{"compound": "Ce2AmO6", "space_group": "P-3m1", "method": "r²SCAN", "hull distance [meV per atom]": 11, "atomization energy per atom [eV per atom]": 6.53, "DOS at the Fermi level [per eV per atom]": 0.25, "unenhanced Sommerfeld coefficient γ [mJ/(mol K²)]": 5.31, "mass density [g cm⁻³]": 8.61, "ΔE_f with SOC [eV per atom]": -3.544}
{"compound": "CsNa2(CO3)2", "space_group": "C2/m", "method": "r²SCAN", "hull distance [meV per atom]": 55, "atomization energy per atom [eV per atom]": 4.88, "DOS at the Fermi level [per eV per atom]": 0.42, "unenhanced Sommerfeld coefficient γ [mJ/(mol K²)]": 11.0, "mass density [g cm⁻³]": 2.97}
{"compound": "LaMn2Si2C", "space_group": "P4/mmm", "method": "r²SCAN", "hull distance [meV per atom]": 107, "atomization energy per atom [eV per atom]": 4.98, "DOS at the Fermi level [per eV per atom]": 0.46, "unenhanced Sommerfeld coefficient γ [mJ/(mol K²)]": 6.42, "mass density [g cm⁻³]": 5.80}
{"compound": "CuInCr4Te8", "space_group": "F-43m", "method": "r2SCAN+rVV10", "hull distance [meV per atom]": 3, "atomization energy per atom [eV per atom]": 3.40, "DOS at the Fermi level [per eV per atom]": 0.06, "unenhanced Sommerfeld coefficient γ [mJ/(mol K²)]": 2.0, "mass density [g cm⁻³]": 6.25, "ΔE_f with SOC [eV per atom]": -0.411}
{"compound": "La4Ir2F", "space_group": "Fd-3m", "method": "r²SCAN", "hull distance [meV per atom]": 24, "atomization energy per atom [eV per atom]": 5.81, "DOS at the Fermi level [per eV per atom]": 0.64, "unenhanced Sommerfeld coefficient γ [mJ/(mol K²)]": 10.57, "mass density [g cm⁻³]": 7.87, "ΔE_f with SOC [eV per atom]": -1.380}
{"compound": "NpCoGe", "space_group": "P-1", "method": "r²SCAN", "hull distance [meV per atom]": 15, "atomization energy per atom [eV per atom]": 4.79, "DOS at the Fermi level [per eV per atom]": 0.75, "unenhanced Sommerfeld coefficient γ [mJ/(mol K²)]": 5.34, "mass density [g cm⁻³]": 10.78, "ΔE_f with SOC [eV per atom]": -0.438}
{"compound": "Sc2TiIn3", "space_group": "Cmmm", "method": "r²SCAN", "hull distance [meV per atom]": 0.0, "atomization energy per atom [eV per atom]": 3.78, "DOS at the Fermi level [per eV per atom]": 0.43, "unenhanced Sommerfeld coefficient γ [mJ/(mol K²)]": 6.12, "mass density [g cm⁻³]": 6.28}
{"compound": "TiMn12", "space_group": "P-4m2", "method": "r²SCAN", "hull distance [meV per atom]": 99, "atomization energy per atom [eV per atom]": 3.27, "DOS at the Fermi level [per eV per atom]": 0.44, "unenhanced Sommerfeld coefficient γ [mJ/(mol K²)]": 13.4, "mass density [g cm⁻³]": 6.05}